Simulation summary

r2SCAN meta-GGA gives Ta₂O₃F₄ (space group P4/mbm) a unit cell volume (Z = 2) of 232.9 Å³.
vdW-DF2 predicts that Sb3S2 (space group I4/mmm) has a unit cell volume of 289.7 Å³ and a number of formula units Z of 2.
r2SCAN meta-GGA predicts that Cd₂Mg₂STe₃ (space group P3m1) has a unit cell volume of 253.5 Å³ and a number of formula units Z of 1.
MS2 gives Ge₅C (space group P3m1) a unit cell volume (Z = 1) of 115.1 Å³ and a volume per atom of 19.18 Å³.
CHGNet 0.3.0 (machine-learned potential) predicts that LaY₃O₆ (space group Cm) (remark: doubtful: it relaxed to a cell whose proportions differ from the given one's by over 8%) has a unit cell volume of 297.8 Å³ and a number of formula units Z of 2.
DFT (PBEsol) predicts that SrMgCuF₈ (space group Cm) has a unit cell volume of 299.1 Å³ and a number of atoms in the cell of 22.
r2SCAN+rVV10 gives NaLiC₂O₄ (space group P1̄) a unit cell volume of 164.0 Å³ and a number of formula units Z of 2.
revPBE gives SiO2 (space group I41/amd) a unit cell volume of 107.0 Å³ and a number of atoms in the cell of 12.
HSE06 hybrid DFT gives Y2AgAuS4 (space group Pm) a unit cell volume (Z = 1) of 188.7 Å³ and a volume per atom of 23.59 Å³.
DFT-LDA predicts that CsRbNa₂TiTe₄ (space group P2) has a unit cell volume of 336.5 Å³, a number of atoms in the cell of 9 and a volume per atom of 37.39 Å³.
DFT (PBE) predicts that NbTiAl₁₀ (space group P312) has a unit cell volume (Z = 1) of 195.7 Å³ and a volume per atom of 16.30 Å³.
r2SCANh gives MoOCl₂ (space group C2/m) a unit cell volume of 323.2 Å³, a number of atoms in the cell of 16 and a volume per atom of 20.20 Å³.
MACE-MPA-0 (machine-learned potential) gives KO₃I (space group P2₁/m) a unit cell volume (Z = 2) of 210.5 Å³.
DFT (PBEsol) gives SrAgBi (space group P6₃/mmc) a unit cell volume (6 atoms) of 175.8 Å³ and a volume per atom of 29.30 Å³.
DFT-LDA predicts that Zn₈S₇Se (space group P3m1) has a unit cell volume of 301.4 Å³ and a number of formula units Z of 1.
DFT (PBE) predicts that Fe₂PBr (space group R3̄m) has a unit cell volume (hexagonal axes) of 184.3 Å³ and a number of atoms in the cell of 12.